First-principles data

At the SCAN level, Cr3 Sb4 W1 (space group P2/m) (remark: another spin order may be lower) shows a total magnetic moment per formula unit of 8.61 μB.
According to r²SCAN+rVV10, SbBr3 (antimony tribromide) (space group Cmcm) has a total magnetic moment of 0.00 μB/formula unit.
According to r²SCAN+rVV10, rock-salt TiN (space group Fm-3m) has a total spin moment per formula unit of 0.00 μB.
At the r²SCAN+rVV10 level, Cl12 H6 Re1 (space group P-1) shows a magnetic moment of 1.00 μB/formula unit.
According to r²SCAN+rVV10, Ag2 Cs2 Se4 Zr1 (space group C222) has a total spin moment of 0.00 μB/formula unit.
According to r2SCAN meta-GGA, CaCrFeC2 (space group I-4m2) has a magnetic moment per formula unit of 0.00 μB.
At the HSE06 hybrid DFT level, VO2 (vanadium dioxide) (space group Fd-3m) shows a total spin moment of 1.00 μB per formula unit.
According to DFT (PBE), Li2InIO6 (space group R3) has a total spin moment per formula unit of 0.00 μB.
According to r²SCAN+rVV10, C12H32Br2CoO10 (space group P-1) has a magnetic moment of 0.00 μB per formula unit.
At the HSE06 hybrid DFT level, CsInCl2F2 (space group P4/mmm) shows a net moment per formula unit of 0.00 μB.
At the r²SCAN+rVV10 level, In2 Sb4 Sn1 Zn1 (space group I-42m) shows a total moment μ_tot of 0.00 μB per formula unit.
According to rev-vdW-DF2, MnTe2 (manganese ditelluride) (space group Pa-3) (remark: other calculations of this phase find no net moment) has a magnetic moment of 3.00 μB/formula unit.
At the r2SCAN meta-GGA level, Al1 Pt7 (space group P4/mbm) (remark: the magnetic order is undecided) shows a magnetic moment per formula unit of 0.57 μB.
At the HSE12 level, Mg3 Nd1 (space group Fm-3m) (remark: doubtful: the run may have ended in a false, metastable or unconverged electronic or spin state; other calculations of this phase find no net moment) shows a total magnetic moment of 4.12 μB/formula unit.
According to r²SCAN+U, Ni3 O4 Zn1 (space group R3m) has a total moment μ_tot of 0.00 μB per formula unit.
According to AM05, post-perovskite calcium iridate has a total magnetization per formula unit of 0.3 μB.